DFT results

With r²SCAN+U, we obtain for U2CmO6 in Cc, no. 9 a m*_DOS (electrons) of 14 m_e, an effective DOS Nc (T = 300 K) of 1.3e+21 cm⁻³, a gap to the next-higher conduction band in the same spin channel of 0.00 eV, an energy separation to the opposite-spin conduction band minimum of 0.39 eV, a hole eff. mass of 6.2 m_e and a hole density-of-states effective mass of 3.7 m_e.

Calculations on RbSbS2 in P-1, no. 2 with r²SCAN+rVV10 yield a m*_DOS (electrons) of 2.7 m_e, an effective DOS Nc (T = 300 K) of 1.1e+20 cm⁻³, an energy offset of the second conduction band from the first of 0.04 eV, a hole eff. mass of 4.9 m_e, a hole density-of-states effective mass of 5.5 m_e and a NV (300 K) of 3.2e+20 cm⁻³.

Calculations on Ba3SrMg2Te2O12 in R3m, no. 160 with DFT-r2SCAN yield a m*_DOS (electrons) of 0.38 m_e, an effective DOS Nc (T = 300 K) of 5.9e+18 cm⁻³, an energy offset of the second conduction band from the first of 1.50 eV, a hole eff. mass of 2.1 m_e, a hole density-of-states effective mass of 5.8 m_e and a NV (300 K) of 3.5e+20 cm⁻³.

With r²SCAN+rVV10, we obtain for FrBiS2 in R-3m, no. 166 a m*_DOS (electrons) of 0.34 m_e, an effective DOS Nc (T = 300 K) of 4.9e+18 cm⁻³, an energy offset of the second conduction band from the first of 1.46 eV, a hole eff. mass of 0.98 m_e, a hole density-of-states effective mass of 4.2 m_e and a NV (300 K) of 2.2e+20 cm⁻³.

With DFT-r2SCAN, we obtain for Li2HoBiS4 in P2/m a m*_DOS (electrons) of 1.4 m_e, an effective DOS Nc (T = 300 K) of 4.2e+19 cm⁻³, an energy offset of the second conduction band from the first of 0.09 eV, a hole eff. mass of 0.44 m_e, a hole density-of-states effective mass of 0.57 m_e and a NV (300 K) of 1.1e+19 cm⁻³.

With DFT-r2SCAN, we obtain for K2PbCr2O8 in R-3m a m*_DOS (electrons) of 6.0 m_e, an effective DOS Nc (T = 300 K) of 3.7e+20 cm⁻³, an energy offset of the second conduction band from the first of 0.00 eV, a hole eff. mass of 5.9 m_e, a hole density-of-states effective mass of 15 m_e and a NV (300 K) of 1.4e+21 cm⁻³.

Calculations on KCuRe2O8 in P-3, no. 147 with DFT-r2SCAN yield a m*_DOS (electrons) of 4.7 m_e, an effective DOS Nc (T = 300 K) of 2.6e+20 cm⁻³, an energy offset of the second conduction band from the first of 0.16 eV, a hole eff. mass of 26 m_e, a hole density-of-states effective mass of 24 m_e and a NV (300 K) of 3e+21 cm⁻³.

With r²SCAN+rVV10, we obtain for Ba2SrTe3 in P-3m1, no. 164 a m*_DOS (electrons) of 0.95 m_e, an effective DOS Nc (T = 300 K) of 2.3e+19 cm⁻³, an energy offset of the second conduction band from the first of 1.29 eV, a hole eff. mass of 0.68 m_e, a hole density-of-states effective mass of 1.1 m_e and a NV (300 K) of 2.8e+19 cm⁻³.

With r²SCAN+rVV10, we obtain for PtAl2Br8 in C2/m, no. 12 a m*_DOS (electrons) of 10 m_e, an effective DOS Nc (T = 300 K) of 8.4e+20 cm⁻³, an energy offset of the second conduction band from the first of 2.42 eV, a hole eff. mass of 9.4 m_e, a hole density-of-states effective mass of 11 m_e and a NV (300 K) of 9.7e+20 cm⁻³.

With DFT-r2SCAN, we obtain for LaPuCd2As2O2 in P4mm, no. 99 a m*_DOS (electrons) of 28 m_e, an effective DOS Nc (T = 300 K) of 3.7e+21 cm⁻³, a gap to the next-higher conduction band in the same spin channel of 0.00 eV, a hole eff. mass of 0.97 m_e, a hole density-of-states effective mass of 1.4 m_e and a NV (300 K) of 4e+19 cm⁻³.

Calculations on MgV2O4 in P1, no. 1 with r²SCAN+U yield a m*_DOS (electrons) of 7.7 m_e, an effective DOS Nc (T = 300 K) of 5.3e+20 cm⁻³, a gap to the next-higher conduction band in the same spin channel of 0.03 eV, an energy separation to the opposite-spin conduction band minimum of 0.01 eV, a hole eff. mass of 11 m_e and a hole density-of-states effective mass of 4.3 m_e.

With r²SCAN+rVV10, we obtain for NiSc7Br12 in R-3, no. 148 a m*_DOS (electrons) of 3.8 m_e, an effective DOS Nc (T = 300 K) of 1.9e+20 cm⁻³, a gap to the next-higher conduction band in the same spin channel of 0.02 eV, an energy separation to the opposite-spin conduction band minimum of 0.01 eV, a hole eff. mass of 6.2 m_e and a hole density-of-states effective mass of 3.0 m_e.

With r²SCAN+U, we obtain for Ba6Mo3O14 in P3, no. 143 a m*_DOS (electrons) of 7.7 m_e, an effective DOS Nc (T = 300 K) of 5.3e+20 cm⁻³, a gap to the next-higher conduction band in the same spin channel of 0.00 eV, a hole density-of-states effective mass of 24 m_e, a NV (300 K) of 3e+21 cm⁻³ and a spacing between the uppermost valence band and the next one of like spin of 0.00 eV.

With r²SCAN+rVV10, we obtain for Fr2NaEuCl6 in Fm-3m, no. 225 a m*_DOS (electrons) of 3.4 m_e, an effective DOS Nc (T = 300 K) of 1.6e+20 cm⁻³, an energy separation to the opposite-spin conduction band minimum of 4.04 eV, a hole eff. mass of 3.6 m_e, a hole density-of-states effective mass of 4.3 m_e and a NV (300 K) of 2.2e+20 cm⁻³.

With r²SCAN+rVV10, we obtain for Cs2PBr5 in I4mm, no. 107 a m*_DOS (electrons) of 1.9 m_e, an effective DOS Nc (T = 300 K) of 6.4e+19 cm⁻³, an energy offset of the second conduction band from the first of 0.74 eV, a hole eff. mass of 1.9 m_e, a hole density-of-states effective mass of 4.7 m_e and a NV (300 K) of 2.6e+20 cm⁻³.

With DFT-r2SCAN, we obtain for Li2TlIO6 in R3, no. 146 a m*_DOS (electrons) of 0.46 m_e, an effective DOS Nc (T = 300 K) of 7.7e+18 cm⁻³, an energy offset of the second conduction band from the first of 4.18 eV, a hole eff. mass of 2.8 m_e, a hole density-of-states effective mass of 7.5 m_e and a NV (300 K) of 5.2e+20 cm⁻³.